{"compound": "CsSmGeSe4", "space_group": "#19", "method": "r2SCAN+rVV10", "volume of the unit cell [Å³]": 867.2, "number of formula units Z": 4, "volume per atom [Å³]": 30.97}
{"compound": "Pa8Ni6Sn", "space_group": "R-3", "method": "r2SCAN", "volume of the unit cell (hexagonal axes) [Å³]": 880.2, "number of atoms in the cell": 45}
{"compound": "Ta2TiSiC4", "space_group": "#156", "method": "r2SCAN+SOC", "cell volume (Z = 1) [Å³]": 102.9, "volume per atom [Å³]": 12.87}
{"compound": "RbCl5", "space_group": "#139", "method": "r2SCAN+rVV10", "cell volume V [Å³]": 374.6, "number of formula units Z": 2, "volume per atom [Å³]": 31.22}
{"compound": "Hf3NiPt2", "space_group": "#62", "method": "r2SCAN", "volume of the conventional unit cell (Z = 4) [Å³]": 427.7}
{"compound": "PbSb2O6-type CaSb2O6", "method": "r2SCAN", "unit cell volume (9 atoms) [Å³]": 120.4}
{"compound": "MnPdGe", "space_group": "#189", "method": "AM05", "unit cell volume (9 atoms) [Å³]": 127.8, "volume per atom [Å³]": 14.20}
{"compound": "CaO", "method": "SCAN+rVV10", "unit cell volume [Å³]": 110.1, "number of atoms in the cell": 8, "volume per atom [Å³]": 13.77}